DFT results

## CuAu3In [Pmmn]
r²SCAN results
electric field gradient V_zz at Cu: -2.37 ×10²¹ V/m²
copper electric field gradient (EFG) asymmetry parameter: 0.21
magnitude of C_Q(Cu): 12.6 MHz
highest Cu NQR frequency: 6.34 MHz
electric field gradient V_zz at In: -11.5 ×10²¹ V/m²
indium electric field gradient (EFG) asymmetry parameter: 0.65

## Rb2PaI2Br4 [I4/mmm, No. 139]
r²SCAN+rVV10 results
electric field gradient V_zz at Rb: 0.84 ×10²¹ V/m²
rubidium electric field gradient (EFG) asymmetry parameter: 0.00
magnitude of C_Q(Rb): 2.71 MHz
highest Rb NQR frequency: 1.36 MHz
electric field gradient V_zz at I: 5.28 ×10²¹ V/m²
iodine electric field gradient (EFG) asymmetry parameter: 0.00

## RhPt3Ga2 [Pmc21]
r²SCAN results
electric field gradient V_zz at Rh: -2.95 ×10²¹ V/m²
rhodium electric field gradient (EFG) asymmetry parameter: 0.57

## LaMg2Ag3 [P4/mmm, No. 123]
r²SCAN results
electric field gradient V_zz at La: -21.2 ×10²¹ V/m²
lanthanum electric field gradient (EFG) asymmetry parameter: 0.00
magnitude of C_Q(La): 106 MHz
highest La NQR frequency: 22.6 MHz
electric field gradient V_zz at Mg: 0.34 ×10²¹ V/m²
magnesium electric field gradient (EFG) asymmetry parameter: 0.00

## CrNiRu [P21/m]
r²SCAN results
electric field gradient V_zz at Cr: 0.76 ×10²¹ V/m²
chromium electric field gradient (EFG) asymmetry parameter: 0.02
magnitude of C_Q(Cr): 2.74 MHz
highest Cr NQR frequency: 1.37 MHz
electric field gradient V_zz at Ni: -1.64 ×10²¹ V/m²
nickel electric field gradient (EFG) asymmetry parameter: 0.18

## Al2PuCl8 [C2/c, No. 15]
r²SCAN+rVV10 results
electric field gradient V_zz at Al: -2.05 ×10²¹ V/m²
aluminum electric field gradient (EFG) asymmetry parameter: 0.57
magnitude of C_Q(Al): 7.27 MHz
highest Al NQR frequency: 2.06 MHz

## MgS (magnesium monosulfide) [P42/mnm, No. 136]
r²SCAN results
electric field gradient V_zz at Mg: 0.69 ×10²¹ V/m²
magnesium electric field gradient (EFG) asymmetry parameter: 0.10
magnitude of C_Q(Mg): 3.33 MHz
highest Mg NQR frequency: 0.996 MHz
electric field gradient V_zz at S: -0.86 ×10²¹ V/m²
sulfur electric field gradient (EFG) asymmetry parameter: 0.17

## Ca2RuIrSi2 [P-4m2, No. 115]
r²SCAN results
electric field gradient V_zz at Si: -0.43 ×10²¹ V/m²